| Crystal | Space group | Theory | Result |
|---|---|---|---|
| TiNbI5 | P-1 | r2SCAN+D4 | volume of the unit cell (14 atoms) 465.6 Å³; volume per atom 33.26 Å³ |
| K2SnF4 | Fdd2 | r²SCAN | conventional cell volume 1143 Å³; number of atoms in the cell 56 |
| Ag7PbP3S12 | P21/c | OFR2 | conventional cell volume (92 atoms) 1947 Å³ |
| Fr2TlInI6 | Fm-3m | PBEsol | conventional cell volume 1838 Å³; number of formula units Z 4; volume per atom 45.96 Å³ |